Simulation summary

When MgMn2P2O8F2 in No. 2 is calculated with HSE06, the phonon mean free path at 50% cumulative lattice thermal conductivity at 300 K (BTE, HSE06) is 11.4 nm and the fractional four-phonon scattering rate Γ4/Γ_tot of heat-carrying phonons at 300 K from the HSE06 Boltzmann transport equation (BTE) is 13.7 %.